PBEsol gives LuInCr2O8 (P-3m1) a volume of the conventional unit cell (Z = 1) of 200.4 Å³.
PBEsol predicts that TiNbGe₄ (F222) has a unit cell volume of 376.4 Å³, a number of formula units Z of 4 and a volume per atom of 15.69 Å³.
r2SCAN+rVV10+SOC predicts that Mg₃HfRh₈ (P3m1) has a cell volume V (12 atoms) of 188.0 Å³ and a volume per atom of 15.67 Å³.
PET-OMat-S (machine-learned potential) predicts that SnGe₆Se₃S₂Te₂ (Imm2) has a volume of the conventional unit cell of 703.0 Å³, a number of formula units Z of 2 and a volume per atom of 25.11 Å³.
PBE predicts that Li2VCrO4 (C2/m) has a volume of the unit cell of 141.5 Å³ and a number of formula units Z of 2.
HSE06+D3 gives Ba₂InSbSe₅ (Cmc2₁) a cell volume of 1029 Å³ and a number of atoms in the cell of 36.
GFN1-xTB (tight binding) predicts that SnSi7C8 (P3m1) has a cell volume of 184.2 Å³ and a number of atoms in the cell of 16.
HSE06 predicts that In₅SiS₄ (I4/m) (remark: doubtful: this method may have relaxed the cell to another structure than the given one) has a unit cell volume of 447.9 Å³ and a number of formula units Z of 2.
PBEsol gives PbO₂ (I4₁/amd) a conventional cell volume (Z = 4) of 194.0 Å³.
rev-vdW-DF2 gives Hf₃TaSe₈ (R-3m) a unit cell volume (hexagonal axes) of 885.7 Å³ and a number of atoms in the cell of 36.
r2SCAN gives SrCaCdP₂ (Cmc2₁) a cell volume V (20 atoms) of 499.8 Å³.
r2SCAN predicts that Y6PSe5 (C2/m) has a unit cell volume of 572.4 Å³ and a number of formula units Z of 2.
r2SCAN predicts that Ba₂ZrHfO₆ (P4/mmm) has a unit cell volume of 147.2 Å³ and a number of atoms in the cell of 10.
r2SCAN predicts that defect zincblende Si₃P₄ has a cell volume (Z = 1) of 131.3 Å³.
r2SCAN predicts that Ru₂Ge (Fm-3m) has a volume of the unit cell of 187.0 Å³ and a number of formula units Z of 4.
r2SCAN+U predicts that Cu₃WO₆ (Pa-3) has a cell volume (Z = 8) of 940.8 Å³.
PBE+U predicts that Cr₂VO₅ (Cmcm) has a unit cell volume of 367.7 Å³ and a number of formula units Z of 4.
PET-OMat-S (machine-learned potential) gives Na₅Cl₃I₂ (C2/m) a unit cell volume of 558.1 Å³ and a number of formula units Z of 2.
r2SCAN+D3(BJ) predicts that 3R-MoSSe (R3m) has a volume of the conventional unit cell (hexagonal axes) of 171.7 Å³, a number of formula units Z of 3 and a volume per atom of 19.07 Å³.
r2SCAN gives LaZnAlGaGe (P4mm) a unit cell volume of 400.3 Å³ and a number of formula units Z of 4.
r2SCAN+D3(BJ) gives YTh₃ (Pm-3m) a conventional cell volume (4 atoms) of 127.1 Å³ and a volume per atom of 31.77 Å³.
PBEsol predicts that MgYPdGa (F-43m) has a unit cell volume of 304.1 Å³ and a number of atoms in the cell of 16.
r2SCAN gives In6P2AsSb3 (P3m1) a conventional cell volume of 369.9 Å³ and a number of atoms in the cell of 12.
PBEsol predicts that InGa₃Al₂P₂As₄ (P1) has a unit-cell volume of 272.1 Å³ and a number of formula units Z of 1.